First-principles data

compound; space group; theory; spin moment of gadolinium [Bohr magnetons]
Ba₂GdInSe₅; Cmc2₁; vdW-DF-cx; 6.89